Simulation summary

[r²SCAN+rVV10] Ta5S8 (C2/m): total DOS at the Fermi energy calculated with SOC = 0.21 per eV per atom, E_coh with spin-orbit coupling = 6.13 eV/atom
[DFT-HSE06] MgSc2S4 (Fd-3m), Sc on Mg's site: charge-state transition level (0/+) referenced to the VBM = 2.59 eV, charge-state transition level (0/+) under the CBM = 0.04 eV
[r²SCAN+rVV10 with HSE06 band edges] Ir3Si4(100) contact on NaTmS2(10-11) (remark: this method failed a lab check: a barrier's change between two metals on one substrate; 4f levels left out): Φ_Bn = 0.71 eV, Φ_Bp = 2.45 eV
[DFT (LDA)] Sc2MnOs2Sn (P-3m1): magnetic moment per atom = 0.46 μ_B/atom
[r²SCAN+rVV10] C-type La2O3: D_calc = 5.93 g/cm^3, formation energy ΔE_cp relative to the most competing phases = 23 meV atom⁻¹, cohesive energy = 7.12 eV/atom; vs experimental value: density 5.898 g/cm³ (cubic); La2O3 (P-3m1): cohesive energy 7.04 eV per atom
[DFT-r2SCAN] LaCuGa (Pnma): reflectance dip wavelength = 600 nm, dip reflectivity R_dip = 54 %
[DFT-r2SCAN] MgSc2Ru (P4/mmm): electronic density of states near the Fermi level (within about 0.2 eV) = 0.463 states/eV per atom, mean Fermi velocity ⟨v_F⟩ = 3.934 10⁵ m/s
[r²SCAN+rVV10] WN(0001) on a monoclinic HfZrO4(102) [ferroelectric hafnia (210)] substrate (remark: this method failed a lab check: work of separation): work of separation W_sep = 2.30 J/m^2
[DFT-r2SCAN] Pr4NS3Cl3(21-30) slab (P6_3mc), terminated by Cl (out of SCl), with SCl (out of PrNSCl), half a plane of Pr, half a plane of Pr, SCl, half a plane of Pr, PrN (out of PrNSCl), S (out of SCl) and SCl beneath (remark: 4f levels left out): depth of empty surface states below the conduction band minimum = 0.12 eV, direction-averaged surface stress (tensile positive) = 0.3 N/m
[r²SCAN+rVV10 shifted to the HSE06 gap] C12H12Cl4N2O2U (P-1): direct absorption onset at α = 1 μm⁻¹ = 3.12 eV, calculated absorption onset relative to the band gap = 0.00 eV, direct absorption onset at α = 10 μm⁻¹ = 3.12 eV, direct-transition absorption coefficient α(589 nm) = 0.00 per μm, limiting efficiency of a 0.5-micrometre-thick solar cell based on the direct absorption spectrum = 3.3 %
[DFT-PBEsol] chalcopyrite CuTlSe2: formation energy from the elements = -0.21 eV/atom; vs experimental value: formation enthalpy -0.2537 eV/atom (298 K, EMF)
[r²SCAN with HSE06 band edges] LaSeF (P6_3/mmc), interstitial F: emission linewidth at 300 K for electron capture by the 0 charge state = 0.49 eV
[r²SCAN+rVV10] TlBiHgCl6 (P-31c): V/N = 31.3 Å³/atom
[r²SCAN+U] CuFeAlO4 (C2221): magnetic moment per atom = 0.00 μ_B/atom
[DFT-PBEsol] CaZnSn(001) slab (Pnma), 15.9 Å film: workfunction = 2.74 eV
[r²SCAN + spin-orbit coupling] LaSiO3F (P-62c), n-type carriers (remark: The electrons are so heavy that they may hop rather than move in bands, which the calculation assumes): 600 K Seebeck coefficient when doped to 1e+18 carriers per cubic centimeter = -904 μV K⁻¹, 600 K Seebeck coefficient when doped to 1e+19 carriers per cubic centimeter = -705 μV K⁻¹, 600 K Seebeck coefficient when doped to 1e+20 carriers per cubic centimeter = -507 μV K⁻¹, 600 K Seebeck coefficient when doped to 1e+21 carriers per cubic centimeter = -308 μV K⁻¹